Formula; Space group; Case; Method; Remark; Result
Sn2O3; #148; -; QSGW; -; calculated electronic band gap 4.94 eV
Zr9TiIn2; P4/mmm; -; r2SCAN; -; "abs. cross section per particle volume (small sphere in water, 400–700 nm) 15 μm²/μm³; abs. cross section per particle volume (small sphere in water, 700–1350 nm) 4.1 μm²/μm³"
PtV on an amorphous HfSiO4 substrate; -; -; r2SCAN with HSE06 band edges; "a learned potential made the glass; doubtful"; hole injection barrier 4.354 eV
Zn7V3O19SH3; #186; -; r2SCAN; -; "mh* (ab plane) 1.4 mₑ; m*h,∥c 3.6 mₑ"
NpY3Li4Se8; #166; -; r2SCAN; -; ΔHf -1.91 eV per atom
PbSn2Si; #187; -; PBEsol; -; ΔHf 0.23 eV per atom
amorphous Si–N–O (36.4 at.% Si, 18.2 at.% N and 45.5 at.% O); -; -; r2SCAN+rVV10; "a learned potential made the glass; the cells have voids"; "harmonic specific heat at 500 K 0.965 J g⁻¹ K⁻¹; harmonic specific heat at 600 K 1.03 J g⁻¹ K⁻¹"
AlGaCuLiS4; #82; -; HSE06; -; calculated electronic band gap 3.50 eV
AlInS3; #194; -1% biaxial strain in the (10-10) plane; HSE06@PBE; -; calculated electronic band gap 2.20 eV
NiFe3P2(10-11) surface; #189; -; r2SCAN; -; workfunction 4.54 eV
Ir5Y6; #71; -; r2SCAN; -; "average net Bader charge per Y atom 1.64 e; average net Bader charge per Ir atom -1.96 e"
AlCu6Ge; #25; -; r2SCAN; -; "shear modulus of elasticity 58.6 GPa; E 155 GPa; Poisson coefficient 0.32; density 8.18 g/cc; modulus of hydrostatic compression 148 GPa; universal elastic anisotropy (AU) 0.11"
Rh2Bi2O7 pyrochlore; -; -; r2SCAN; -; mean atomic volume 12.3 Å^3/atom
mitrofanovite Pt3Te4; -; -; r2SCAN+rVV10; -; "Pt 5d projected DOS at the Fermi level (states/eV per Pt atom) 0.17; Te 5s projected DOS at the Fermi level (states/eV per Te atom) 0.014; Te 5p projected DOS at the Fermi level (states/eV per Te atom) 0.32"
Hf3Ru2Ir; P4/mmm; -; r2SCAN; -; ΔHf -0.89 eV per atom
PuHo2Tl3S6; #12; -; HSE06; 4f levels left out; calculated electronic band gap 2.23 eV